crystal; space group; method; ⟨ε2^inter⟩ (800–2500 nm)
ZrCu3Al2; #191; DFT (r2SCAN); 36
Mg3Pd7P2; #65; DFT (r2SCAN); 46